tetragonal Sc-Zr-Co compound Sc$_{4}$ZrCo$_{5}$ in P4/mmm, #123
functional: r²SCAN
product of resistivity and electron mean free path along the least favourable axis: 20.1 ×10⁻¹⁶ Ω m²
spin polarisation of the current: 47 %

monoclinic lithium lutetium ruthenium oxide (LiLu$_{2}$RuO$_{6}$) in C2/m, #12
functional: SevenNet-l3i5 (machine-learned potential)
remark: without LO-TO splitting
ω$_{max}$(Γ): 675 cm⁻¹

hexagonal Sb$_{2}$Te in P-3m1, #164, dilute limit of Bi doping
functional: r2SCAN+rVV10
remark: it replaces Sb; with a chemical potential of 0.0 eV for the replaced atom
impurity solution energy relative to its pure element: -0.30 eV

tetragonal Fe-Rh-Pd-Ni compound Fe$_{7}$Rh$_{3}$PdNi$_{3}$ in P4mm, #99
functional: r²SCAN
remark: doubtful: it relaxed to a cell whose proportions differ from the given one's by over 8%
net magnetization: 1.97 Bohr magnetons per atom

rhombohedral Ca-Pt-Au compound Ca$_{2}$Pt$_{3}$Au in R-3m, #166
functional: r2SCAN+rVV10
volume: 19.0 Å³/atom

orthorhombic cesium cadmium telluride (Cs$_{2}$CdTe$_{2}$) in Ibam, #72, on the lattice of Fr2CdTe2
functional: TPSSh
calculated smallest direct gap: 2.731 eV

monoclinic Ba-Sr-Ga compound Ba$_{3}$SrGa in C2/m, #12
functional: r²SCAN
enthalpy of formation: -0.17 eV/atom

LiAg₂US₄ in P2/m
functional: r²SCAN
maximum integrated spin magnetization within an atomic sphere: 1.25 Bohr magnetons

Ta$_{2}$C(01-11)/PbS(100)
functional: r2SCAN+rVV10
closest atomic contact across the interface: 2.47 Å

rhombohedral Cs$_{2}$B$_{12}$I$_{12}$ in R-3, #148
functional: r2SCAN+rVV10
calculated smallest valence-to-conduction band separation at the same k-point: 2.18 eV
calculated E$_{g}$ (with SOC): 1.87 eV

tetragonal SrCaCuO$_{2}$Br$_{2}$ in I4mm, #107
functional: r²SCAN
antiferromagnetic-to-paramagnetic transition temperature: 216 K
T$_{MF}$: 430 K
Curie–Weiss temperature: -271 K
energy span of the magnon dispersion: 488 meV
highest magnon speed: 160 km/s

monoclinic Ag$_{2}$SiSe$_{3}$ in Cc, #9
functional: r2SCAN+rVV10 and r2SCAN
longitudinal e$_{max}$: 0.32 C/m2
maximum longitudinal piezoelectric strain coefficient: 7.1 pC/N
max. piezo charge constant d (shear mode): 14.6 pC/N
absolute value of the hydrostatic piezoelectric charge coefficient: 2.5 pC/N
maximum longitudinal piezoelectric voltage coefficient: 77.7 mV m/N
maximum thickness-mode electromechanical coupling coefficient k_t²: 1.3 %

monoclinic rubidium titanium bromide (RbTi$_{2}$Br$_{9}$) in P2/c, #13, substitutional terbium on the rubidium site, in equilibrium with the phases into which the crystal would decompose
functional: r2SCAN+rVV10 with HSE06 band edges
remark: further charges may be stable
E$_{form}$ at the VBM (q = +2): -1.58 eV
E$_{form}$ at the VBM (q = +1): -0.34 eV
E$_{form}$ at the VBM (q = 0): 1.91 eV

hexagonal TbPdAl
functional: r²SCAN
intraband plasma frequency Ω$_{p}$: 3.8 eV
rms electron speed at E$_{F}$: 0.42 ×10⁶ m/s
total DOS at the Fermi level (both spins): 0.63 per eV per atom
electron-phonon coupling parameter λ$_{ep}$: 0.47
transport e-ph coupling strength (λ$_{tr}$): 0.49
energy below which phonons contribute 50% of the transport coupling constant λ$_{tr}$: 12 meV

tetragonal Hf-Mn-Au compound HfMnAu$_{4}$ in P4/mmm, #123
functional: r²SCAN
log-log slope of magnetic moment versus volume: 0.34
K: 148 GPa

rhombohedral lanthanum lead iodide (La$_{2}$PbI$_{2}$) in R-3m, #166, ultrathin sheet, 1 layer
functional: LDA
cleavage energy: 0.12 J m-2

tetragonal LaIr$_{2}$GeSi in I4mm, #107
functional: r²SCAN
phonon cutoff energy: 48 meV

AlPSb (Sb fraction 0.4375)/GaAs heterostructure, coherently strained to (001)-oriented GaAs
functional: HSE06 + SOC
calculated bandgap of AlP$_{0.5625}$Sb$_{0.4375}$: 1.234 eV
calculated bandgap of GaAs: 1.304 eV

monoclinic strontium zinc silicide (SrZn$_{2}$Si$_{2}$) in P2$_{1}$/m, #11
functional: r²SCAN
n(Zn 3d) per atom summed over filled states: 9.9
normalized first moment of the occupied Zn 3d projected density of states about E$_{F}$: -7.91 eV
n(Si 3p) per atom summed over filled states: 3.8
normalized first moment of the occupied Si 3p projected density of states about E$_{F}$: -3.13 eV

monoclinic MoTe$_{2}$(001) on top of YF$_{3}$(010)
functional: r2SCAN+rVV10 with HSE06 band edges
remark: this method failed a lab check: a barrier's change between two metals on one substrate
Schottky barrier to the conduction band: 4.31 eV
Schottky barrier to the valence band: 6.01 eV

monoclinic thallium titanium oxide (Tl$_{2}$Ti$_{2}$O$_{5}$) in C2/m, #12
functional: r²SCAN
enthalpy of formation: -2.47 eV/atom

monoclinic sodium chromium rhenium oxide (Na$_{2}$CrReO$_{6}$) in P2$_{1}$/c, #14
functional: r2SCAN+U
net magnetization: 0.00 Bohr magnetons per atom

tetragonal holmium magnesium germanide (Ho$_{2}$MgGe$_{2}$) in P4/mbm, #127
functional: r²SCAN
N(E$_{F}$): 0.25 per eV per atom

monolayer GeSe on Os(10-10)
functional: r2SCAN+rVV10
remark: the sheet didn't stay whole
unrelaxed work of adhesion: 3.59 J m-2
contact work function: 5.18 eV
ΔE$_{vac}$ on adding the sheet: -0.559 eV